DFT results

| compound | space group | theory | result |
|---|---|---|---|
| CuAs2O6 | C2/m | r²SCAN+U+rVV10 | volume of the unit cell (18 atoms) 176.2 Å³ |
| NiCuAl3 intermetallic | P3m1 | EAM (force field) | volume of the unit cell 79.30 Å³; number of atoms in the cell 5 |
| Ge2HfSnO6 | P4/mmm | PBE | unit cell volume (Z = 1) 135.3 Å³ |
| Cu22OTe16 | Cm | r2SCAN | unit cell volume (Z = 2) 1589 Å³; volume per atom 20.37 Å³ |
| Y3Au2In intermetallic | P4/mmm | r²SCAN+SOC | cell volume 145.0 Å³; number of formula units Z 1; volume per atom 24.16 Å³ |
| CsSrSbCl6 | P312 | r²SCAN+rVV10 | volume of the unit cell (Z = 1) 333.0 Å³; volume per atom 37.00 Å³ |
| Hf2PdAg3 intermetallic | P4mm | r2SCAN | unit-cell volume (6 atoms) 107.8 Å³ |
| BaZrTeO6 | P312 | r2SCAN | volume of the conventional unit cell (Z = 1) 145.9 Å³ |
| arsenic trisulfide | P21/c | PBE+D3(BJ) | unit cell volume (Z = 4) 439.1 Å³; volume per atom 21.96 Å³ |
| B2 cesium iodide | - | revPBE+D3 | volume of the conventional unit cell 98.20 Å³; number of formula units Z 1; volume per atom 49.10 Å³ |
| fergusonite LuNbO4 | C2/c | MACE-MPA-0+D3(BJ) (machine-learned potential) | cell volume V (24 atoms) 285.8 Å³; volume per atom 11.91 Å³ |
| Mg2RhAg intermetallic | P4/mmm | r2SCAN | unit cell volume 64.32 Å³; number of atoms in the cell 4; volume per atom 16.08 Å³ |